Simulation summary

r2SCAN+rVV10 with HSE06 band edges predicts that Sb vacancy in SbSe2 (space group C2/m) (site 4i at 0.12 0 0.42, in the growth that favours it most) has a formation energy with the Fermi level at midgap of -0.02 eV.
r2SCAN+rVV10 with HSE06 band edges predicts that a S-for-Se substitution (S_Se) in GaSe2 (space group P1) (Wyckoff position 1a at (0.84, 0.42, 0.97), chemical potentials most favourable to the defect) has a formation energy with the Fermi level at midgap of 0.06 eV.
r2SCAN+rVV10 with HSE06 band edges predicts that Cd vacancy in Cd2TeSe (space group P-4m2) (in the growth that favours it most) (remark: further charges may be stable) has a formation energy with the Fermi level at midgap of 1.69 eV.
r2SCAN with HSE06 band edges predicts that a Sb-for-Si substitution (Sb_Si) in β-tungsten disilicide (growth conditions most conducive to defect formation) (remark: further charges may be stable) has a formation energy with the Fermi level at midgap of 3.34 eV.
r2SCAN+rVV10 with HSE06 band edges predicts that Sb vacancy in ScSb3Te6 (space group R-3m) (in the growth that favours it most) has a formation energy with the Fermi level at midgap of 0.60 eV.
r2SCAN with HSE06 band edges predicts that a Cl-for-O substitution (Cl_O) in lutetium oxide (Lu2O3) (space group Ia-3) (growth conditions most conducive to defect formation) has a formation energy with the Fermi level at midgap of 0.31 eV.
r2SCAN with HSE06 band edges gives a Sb-for-Sn substitution (Sb_Sn) in Na3Sn2ClF6 (space group R-3c) (growth conditions most conducive to defect formation) a formation energy with the Fermi level at midgap of 0.85 eV.
r2SCAN+rVV10 with HSE06 band edges predicts that a N-for-Te substitution (N_Te) in ordered Mg0.5Cd0.5Te (space group P3m1) (1b site (1/3, 2/3, 0.12), under the growth conditions most favorable for the defect) has a formation energy with the Fermi level at midgap of 1.87 eV.
r2SCAN+rVV10 with HSE06 band edges gives a Tb-for-Nd substitution (Tb_Nd) in TlNdS2 (space group R-3m) (growth conditions most conducive to defect formation) a formation energy with the Fermi level at midgap of 0.04 eV.
r2SCAN with HSE06 band edges predicts that a Si-for-B substitution (Si_B) in Li6Ho(BO3)3 (space group P2_1/c) (lattice site 4e (0.06, 0.62, 0.69), growth environment where the defect forms most readily) has a formation energy with the Fermi level at midgap of 1.01 eV.
r2SCAN with HSE06 band edges predicts that a Li-for-Mg substitution (Li_Mg) in antifluorite dimagnesium carbide (growth conditions most conducive to defect formation) has a formation energy with the Fermi level at midgap of 0.66 eV.
r2SCAN+rVV10 with HSE06 band edges predicts that antisite Y on the Cu sublattice (Y_Cu) in YCuTe2 (space group P3m1) (growth conditions most conducive to defect formation) (remark: further charges may be stable) has a formation energy with the Fermi level at midgap of 2.00 eV.